Computed values

BiOS [I4/mmm] by r2SCAN with spin–orbit coupling (remark: The undoped crystal's own electrons and holes change the coefficient by 10 μV/K or more up to 10¹⁹ per cm³ at 600 K and up to 10²⁰ at 900 K, and the second set's often at heavier doping and lower temperature too. Those values hang on the gap, and on giving electrons and holes the same relaxation time. r2SCAN usually makes a gap too narrow. HSE06 gives these bands a gap of 0.92 eV) -> undoped conductivity over relaxation time (a, 300 K) 0.00052 ×10¹⁸ per Ω m s, undoped conductivity over relaxation time (a, 600 K) 0.16 ×10¹⁸ per Ω m s, undoped conductivity over relaxation time (a, 900 K) 1.3 ×10¹⁸ per Ω m s, undoped conductivity over relaxation time (c, 300 K) 0.00011 ×10¹⁸ per Ω m s, undoped conductivity over relaxation time (c, 600 K) 0.037 ×10¹⁸ per Ω m s, undoped conductivity over relaxation time (c, 900 K) 0.31 ×10¹⁸ per Ω m s